Simulation summary

Task: estimate the r²SCAN result for Ta3WMn8 [P1].
Answer: distance to the convex hull 46 meV per atom, cohesive energy (E<sub>coh</sub>) 4.83 eV/atom, total DOS at the Fermi energy 0.86 per eV per atom, unrenormalized Sommerfeld coefficient γ<sub>0</sub> 24.5 mJ/(mol K²), ρ<sub>calc</sub> 11.62 g/cm3 and formation enthalpy with spin-orbit coupling -0.027 eV/atom

Task: estimate the PBEsol+DMFT result for a thin film exposing the (010) face of V<sub>2</sub>FePt<sub>3</sub> (~11 Å thick ({110} of the parent tetragonal lattice), outermost Pt replaced by Ni).
Answer: electronic specific-heat coefficient γ 35.658 mJ/(mol K²)

Task: estimate the r²SCAN result for Ca<sub>5</sub>Al<sub>2</sub> [No. 72].
Answer: distance to the convex hull 24 meV per atom, cohesive energy (E<sub>coh</sub>) 2.68 eV/atom, total DOS at the Fermi energy 0.34 per eV per atom, unrenormalized Sommerfeld coefficient γ<sub>0</sub> 5.60 mJ/(mol K²) and ρ<sub>calc</sub> 1.89 g/cm3

Q: What does r²SCAN give for Ag2Cr3SbS8 [R-3m]?
A: The C<sub>V</sub> at 50 K is 69 J/(mol K), the C<sub>V</sub> at 100 K is 168 J/(mol K), the C<sub>V</sub> at 200 K is 277 J/(mol K), the C<sub>V</sub> at 298 K is 312 J/(mol K), the C<sub>V</sub> at 600 K is 340 J/(mol K) and the C<sub>V</sub> at 1000 K is 346 J/(mol K).

Q: What does r²SCAN give for Ca<sub>4</sub>PdAl<sub>3</sub> [No. 25]?
A: The distance to the convex hull is 72 meV per atom, the cohesive energy (E<sub>coh</sub>) is 3.28 eV/atom, the total DOS at the Fermi energy is 0.52 per eV per atom, the unrenormalized Sommerfeld coefficient γ<sub>0</sub> is 9.84 mJ/(mol K²) and the ρ<sub>calc</sub> is 2.67 g/cm3.

Q: What does r²SCAN give for Pd2Pt2SeS3 [P-4m2]?
A: The distance to the convex hull is 20 meV per atom, the cohesive energy (E<sub>coh</sub>) is 4.34 eV/atom, the total DOS at the Fermi energy is 0.07 per eV per atom, the unrenormalized Sommerfeld coefficient γ<sub>0</sub> is 1.28 mJ/(mol K²), the ρ<sub>calc</sub> is 8.31 g/cm3 and the formation enthalpy with spin-orbit coupling is -0.454 eV/atom.

Q: What does PET-OMAD-S (machine-learned potential) give for Mg<sub>3</sub>AlB<sub>8</sub> [No. 191]?
A: The lowest zone-centre optic mode frequency (negative when imaginary) is 108.2 cm⁻¹, the average linear thermal expansion coefficient at room temperature is 9.398 ppm/°C, the Grüneisen parameter at room temperature is 1.504, the constant-pressure heat capacity at room temperature is 193.9 J/(mol K) and the entropy at 298.15 K is 150.4 J/(mol K).

Q: What does r²SCAN+rVV10 give for ZnInGaTe<sub>2</sub>Se<sub>2</sub> [No. 1]?
A: The C<sub>V</sub> at 50 K is 72.1 J/(mol K), the C<sub>V</sub> at 100 K is 126.0 J/(mol K), the C<sub>V</sub> at 200 K is 158.9 J/(mol K), the C<sub>V</sub> at 298 K is 167.3 J/(mol K), the C<sub>V</sub> at 600 K is 172.9 J/(mol K) and the C<sub>V</sub> at 1000 K is 173.6 J/(mol K).

Q: What does PBEsol+DMFT give for AgIn2NiBi2 [F222]?
A: The electronic specific-heat coefficient γ is 8.550 mJ/(mol K²).

Task: estimate the PBEsol+DMFT result for TiRhCuSn [No. 216].
Answer: electronic specific-heat coefficient γ 2.992 mJ/(mol K²)

Task: estimate the r²SCAN result for Ba<sub>4</sub>Sr<sub>3</sub>Ca<sub>2</sub> [No. 12].
Answer: distance to the convex hull 27 meV per atom, cohesive energy (E<sub>coh</sub>) 1.96 eV/atom, total DOS at the Fermi energy 0.75 per eV per atom, unrenormalized Sommerfeld coefficient γ<sub>0</sub> 15.93 mJ/(mol K²) and ρ<sub>calc</sub> 2.89 g/cm3

Task: estimate the r²SCAN result for CaTaIr<sub>2</sub> [No. 123].
Answer: distance to the convex hull 71 meV per atom, cohesive energy (E<sub>coh</sub>) 6.63 eV/atom, total DOS at the Fermi energy 0.51 per eV per atom, unrenormalized Sommerfeld coefficient γ<sub>0</sub> 4.80 mJ/(mol K²), ρ<sub>calc</sub> 13.72 g/cm3 and formation enthalpy with spin-orbit coupling -0.555 eV/atom